Simulation summary

Q: What does DFT (r2SCAN) give for SrHf2S4 (space group P2/m)?
A: The net magnetic moment is 0.00 μB/atom.

Q: What does vdW-DF-C09 give for Mn substituting for Mg in Mg2VBr6 (space group P-31m) (1 in 6)?
A: The net spin moment of the cell is 14 μB and the largest spin moment on one atom is 4.535 μB.

Task: estimate the PET-OMAD-S (machine-learned potential) result for AgAuSn (space group I4/mmm).
Answer: lowest optical phonon at the zone centre (negative if imaginary) 40.95 cm⁻¹

Task: estimate the PET-MAD-S 1.6 (machine-learned potential) result for the (0001) face of omega-phase zirconium (5.2 Å thick film).
Answer: surface energy 2.34 J/m2
In the lab, Zr (α (hcp), P63/mmc) shows a mean surface energy of 1.9 J/m².

Task: estimate the DFT-PBE result for LaPtGe (space group I4_1md).
Answer: volume 23.4 Å³/atom

Q: What does DFT (r2SCAN) give for FeGeF6 (space group R-3)?
A: The volume is 12.2 Å³/atom.

Task: estimate the BLYP result for AlB2-type zirconium diboride.
Answer: density of states within about 0.2 eV of the Fermi level 0.099 states/eV per atom

Q: What does linear response in PBEsol give for Ti2Hg2C (space group P-3m1)?
A: The electron-phonon coupling λ is 0.24.

Task: estimate the PBE+D3 result for MgZnTe2 (space group P-4m2) ((001) plane strained biaxially by +1%).
Answer: hole mass (harmonic mean over directions) 0.271 m_e, energy relative to the unstrained cell 0.912 meV/atom and mean in-plane stress, positive in tension 0.458 GPa

Q: What does LDA (VWN) give for AgCuSn2 (space group P-3m1)?
A: The density of states within about 0.2 eV of the Fermi level is 0.341 states/eV per atom and the mean Fermi velocity is 10.67 10⁵ m/s.

Q: What does DFT (r2SCAN) give for KBeH3 (space group R3m)?
A: The density is 1.20 g/cm³ and the cohesive energy is 2.50 eV/atom.

Q: What does r²SCAN+rVV10 give for ScSn3SbTe3 (space group Pm-3m)?
A: The density is 6.34 g/cm³, the energy above competing phases is 144 meV/atom, the cohesive energy is 3.53 eV/atom and the states at Fermi level is 0.59 per eV per atom.

Q: What does r²SCAN+rVV10 give for LaScSi (space group I4/mmm)?
A: The net magnetic moment is 0.33 μB/atom.

Q: What does optB86b-vdW give for KTe3 (space group Cmcm)?
A: The formation energy is -0.40 eV/atom.

Task: estimate the DFT (r2SCAN) result for BaPdAl (space group Pbcm).
Answer: share of sunlight that a flat surface absorbs 44 %, plasmonic quality −ε1/ε2 at 633 nm 0.24, reflectance at 633 nm 60 %, transmittance of daylight through a film 10 nm thick 29 % and contrast of the reflectance between polarisations at 633 nm 18 points

Task: estimate the r²SCAN+rVV10 result for TlBiSe2 (thallium bismuth selenide) (space group R3m).
Answer: volume 29.7 Å³/atom

Task: estimate the DFT (r2SCAN) result for niccolite (nickel arsenide).
Answer: density 7.88 g/cm³
In experiments on it, the density is 7.776 g/cm³ (niccolite, 298 K, X-ray diffraction).

Q: What does r²SCAN+rVV10 give for PbEuTe2 (space group P4/mmm)?
A: The largest atomic moment is 6.89 μB, the magnetisation is 0.00 T and the lead of parallel spins over the best other order is -5 meV per magnetic atom.

Q: What does HSEsol give for Ra2SbBr (space group Fm-3m)?
A: The net magnetic moment is 0.00 μB/atom.

Q: What does DFT (r2SCAN) give for KIO3 (potassium iodate) (space group P1)?
A: The net magnetic moment is 0.00 μB/atom.

Q: What does PET-OMAD-S (machine-learned potential) give for Zr3ScN4 (space group Pm-3m)?
A: The volume is 11.6 Å³/atom.

Q: What does PET-OMAD-S (machine-learned potential) give for SiSn (space group P-6m2)?
A: The elastic constant C44 is 26.12 GPa, the Poisson's ratio (Hill average) is 0.278, the Vickers hardness (empirical estimate) is 4.487 GPa, the longitudinal speed of sound in a polycrystal is 4.615 km/s, the transverse speed of sound in a polycrystal is 2.558 km/s and the elastic Debye temperature is 283.4 K.

Q: What does MACE-MPA-0 (machine-learned potential) give for RbCdBr3 (rubidium cadmium bromide) (space group Pm-3m)?
A: The highest zone-centre vibration of the computed cell is 176.6 cm⁻¹.

Task: estimate the LAK result for HfNi5 (space group F-43m) (remark: doubtful: it includes the strain energy of another functional's geometry).
Answer: formation energy -0.24 eV/atom

Q: What does r²SCAN+rVV10 give for CsCoCl4 (space group P21/c)?
A: The density is 3.62 g/cm³, the energy above competing phases is 31 meV/atom and the cohesive energy is 3.27 eV/atom.

Task: estimate the r²SCANh result for Cr2VO6 (space group Pna2_1).
Answer: formation energy -2.36 eV/atom

Task: estimate the DFT-PBE result for V2ZnC MAX phase.
Answer: bulk modulus 159 GPa

Task: estimate the DFT (r2SCAN) result for HfCoGa5 (space group P4/mmm).
Answer: density 8.88 g/cm³, energy above competing phases -20 meV/atom, cohesive energy 3.96 eV/atom and states at Fermi level 0.32 per eV per atom

Q: What does PET-OMat-S (machine-learned potential) give for CsCl-type YZn (remark: without LO-TO splitting)?
A: The highest zone-center phonon frequency is 137 cm-1.

Q: What does DFT (r2SCAN) give for Dy5Rh6Sn18 (space group F-43m)?
A: The density is 8.78 g/cm³, the energy above competing phases is 58 meV/atom and the states at Fermi level is 0.19 per eV per atom.

Q: What does r²SCAN+rVV10 give for Cs2ZrI6 (space group Fm-3m)?
A: The change of the mean refractive index with pressure is 94.39 10⁻³ per GPa, the largest stress-optic coefficient is 56.76 per TPa, the largest acousto-optic figure of merit for longitudinal sound is 268.64 10⁻¹⁵ s³/kg and the largest Brillouin figure n⁷p²/ρv is 1075 10⁻⁹ m² s/kg.

Q: What does r²SCAN, for the best-conducting or the mean polarisation give for ThCr2B6 (space group Immm) (remark: above a zero of ε1 at 1.53 eV that is too damped to count)?
A: The energy of the lowest plasmon for the best-conducting or the mean polarisation is 10.47 eV.